Calculated properties

Formula & Symmetry & Functional & Remark & Magnetic moment per formula unit [μB] \\
\hline
Y$_{2}$Ge$_{5}$ & Immm, no. 71 & r2SCAN meta-GGA & - & 0.00 \\
Cs2NaGaP2 & Ibam & rev-vdW-DF2 & - & 0.00 \\
double perovskite Ba$_{2}$SmSbO$_{6}$ & - & r2SCAN meta-GGA & 4f moments left out & 0.00 \\
MnCu2Zn6 & C2/m & r2SCAN meta-GGA & not the ground state & 3.79 \\